Calculated properties

Formula; Symmetry; Functional; Result; measured
YLu2S4; Cmmm; r²SCAN; "density 5.98 g/cm3; decomposition energy ΔEd (compound minus competing phases) 39 meV atom⁻¹; cohesive energy of the solid 5.80 eV atom⁻¹; D(EF) 0.21 per eV per atom"; -
MnCs2F5; P4/mmm; r2SCAN+U; "density 3.97 g/cm3; decomposition energy ΔEd (compound minus competing phases) -36 meV atom⁻¹"; -
K2Ti6O12Se; C2/m; r2SCAN+rVV10; "density 3.49 g/cm3; decomposition energy ΔEd (compound minus competing phases) 31 meV atom⁻¹; cohesive energy of the solid 6.33 eV atom⁻¹"; -
LiCa2Ag; Fm-3m; r²SCAN; "density 2.98 g/cm3; decomposition energy ΔEd (compound minus competing phases) 47 meV atom⁻¹; cohesive energy of the solid 2.29 eV atom⁻¹; D(EF) 0.97 per eV per atom"; -
TaCsCl6; C2/c; rev-vdW-DF2; "density 3.84 g/cm3; decomposition energy ΔEd (compound minus competing phases) -82 meV atom⁻¹"; -
BeKSb; P63/mmc; r²SCAN; "density 3.39 g/cm3; decomposition energy ΔEd (compound minus competing phases) 23 meV atom⁻¹; cohesive energy of the solid 2.76 eV atom⁻¹"; -
Rb2CsP; Cmcm; r2SCAN+rVV10; "density 3.86 g/cm3; cohesive energy of the solid 1.82 eV atom⁻¹"; -
Ni2MoB; Pnma; r²SCAN; "density 9.06 g/cm3; decomposition energy ΔEd (compound minus competing phases) 90 meV atom⁻¹; cohesive energy of the solid 5.51 eV atom⁻¹; D(EF) 0.88 per eV per atom"; -
PdCuS2; Pmna; r²SCAN; "density 5.30 g/cm3; decomposition energy ΔEd (compound minus competing phases) 31 meV atom⁻¹; cohesive energy of the solid 3.82 eV atom⁻¹; D(EF) 0.29 per eV per atom"; -
MgP4; P21/c; r²SCAN; "density 2.49 g/cm3; decomposition energy ΔEd (compound minus competing phases) -111 meV atom⁻¹; cohesive energy of the solid 3.45 eV atom⁻¹"; density = 2.56 g/cm³ (CdP4 type, powder, directly measured density)
MnCsI3; P63/mmc; r2SCAN+U+rVV10; "density 4.77 g/cm3; decomposition energy ΔEd (compound minus competing phases) -17 meV atom⁻¹"; -
In2Ga3; I4mm; r²SCAN; "density 6.44 g/cm3; cohesive energy of the solid 2.59 eV atom⁻¹; D(EF) 0.34 per eV per atom"; -
NaCs2P7; Cc; r2SCAN+rVV10; "density 2.67 g/cm3; decomposition energy ΔEd (compound minus competing phases) 67 meV atom⁻¹; cohesive energy of the solid 3.20 eV atom⁻¹"; -
SnFe6Ge; P4/mmm; r²SCAN; "density 8.30 g/cm3; decomposition energy ΔEd (compound minus competing phases) 68 meV atom⁻¹; cohesive energy of the solid 4.37 eV atom⁻¹; D(EF) 0.37 per eV per atom"; -
WNa2O4; C2/c; r2SCAN+rVV10; "density 5.36 g/cm3; cohesive energy of the solid 5.44 eV atom⁻¹"; -
Os2CeB2; Fddd; PBE; "density 12.01 g/cm3; decomposition energy ΔEd (compound minus competing phases) -31 meV atom⁻¹; cohesive energy of the solid 7.20 eV atom⁻¹; D(EF) 0.71 per eV per atom"; -
Sc2Ni2Sn; P4/mbm; r²SCAN; "density 6.43 g/cm3; decomposition energy ΔEd (compound minus competing phases) 8 meV atom⁻¹; cohesive energy of the solid 4.72 eV atom⁻¹; D(EF) 0.69 per eV per atom"; -
WMnI5; C2221; r2SCAN+U+rVV10; density 5.48 g/cm3; -
OsK2Br6; P21/c; r2SCAN+rVV10; "density 4.65 g/cm3; decomposition energy ΔEd (compound minus competing phases) -38 meV atom⁻¹; cohesive energy of the solid 3.20 eV atom⁻¹"; -
VO2F; Cc; r2SCAN+rVV10; "density 3.65 g/cm3; decomposition energy ΔEd (compound minus competing phases) 51 meV atom⁻¹; cohesive energy of the solid 5.50 eV atom⁻¹"; -
VO; Pmmn; r2SCAN+rVV10; "density 5.78 g/cm3; cohesive energy of the solid 6.17 eV atom⁻¹"; "VO (Fm-3m): cohesive energy = 1195 kJ/mol (heats of formation); VO (rock-salt, Fm-3m): density = 5.758 g/cm³ (287 K)"
PdNaGeH; P4/nmm; r²SCAN; "density 5.30 g/cm3; cohesive energy of the solid 2.93 eV atom⁻¹; D(EF) 0.222 per eV per atom"; -
Rh6TaDy; Fm-3m; r²SCAN; "density 13.17 g/cm3; decomposition energy ΔEd (compound minus competing phases) 44 meV atom⁻¹; D(EF) 0.58 per eV per atom"; -
PbZnBO3I; P3; r²SCAN; "density 5.08 g/cm3; decomposition energy ΔEd (compound minus competing phases) 26 meV atom⁻¹; cohesive energy of the solid 4.65 eV atom⁻¹"; -